crystal	symmetry	method	result
B19 WIr	Pmma	r2SCAN	conventional cell volume 59.81 Å³; number of atoms in the cell 4
tetragonal Li4CaN2	I41/amd	PBEsol	cell volume 352.9 Å³; number of atoms in the cell 28
β′-As2Te3	-	r2SCAN+D4	unit cell volume 1158 Å³; number of formula units Z 8; volume per atom 28.94 Å³
orthorhombic Cu2HgSiS2Te2	Fmm2	r2SCAN	cell volume (Z = 4) 755.9 Å³
monoclinic CdPb3Se2STe	Cm	PBEsol	conventional cell volume (Z = 2) 477.6 Å³
orthorhombic Y2BiAlO6	Cmc21	r2SCAN	unit cell volume 550.0 Å³; number of formula units Z 4; volume per atom 13.75 Å³
trigonal InGaPAs	P3m1	LDA	unit-cell volume 93.37 Å³; number of formula units Z 1; volume per atom 23.34 Å³
KBiTi2O6	P4mm	LDA	conventional cell volume (10 atoms) 118.8 Å³
MoCo3SiGe3	P1	PBEsol	unit cell volume 101.9 Å³; number of atoms in the cell 8
orthorhombic Nb2S5	Pmm2	MACE-MPA-0 (machine-learned potential)	cell volume 321.1 Å³; number of formula units Z 2; volume per atom 22.94 Å³
tetragonal AgAl3As2Te2	P-4m2	r2SCAN+rVV10	unit cell volume 210.2 Å³; number of formula units Z 1
orthorhombic Hf4FeGa3	Pmm2	r2SCAN	unit cell volume 144.4 Å³; number of formula units Z 1
rhombohedral In2Al5P4As3	R3m	r2SCAN	unit cell volume (hexagonal axes) 964.0 Å³; number of atoms in the cell 42
Y2AgAuS4	Pm	r2SCAN	cell volume 188.1 Å³; number of atoms in the cell 8
orthorhombic GdRuB2	Pnma	r2SCAN	unit cell volume (Z = 4) 202.1 Å³
triclinic In6P3As2Sb	P1	MACE-MPA-0+D3(BJ) (machine-learned potential)	volume of the unit cell (Z = 1) 336.4 Å³